Computed values

AlAgPdHf (No. 216) was studied in r2SCAN, where its cell volume V equals 270.4 Å³ and its number of atoms in the cell equals 16.
Within LDA, GaInS2 (No. 187) is found to have a cell volume (8 atoms) of 181.9 Å³.
Ti2Te (Cmcm) was studied in PET-OMat-S (machine-learned potential), where its cell volume V (12 atoms) equals 221.3 Å³.
Th2LaH6 (No. 139) was studied in r2SCAN+rVV10, where its volume of the conventional unit cell equals 251.6 Å³, its number of formula units Z equals 2 and its volume per atom equals 13.98 Å³.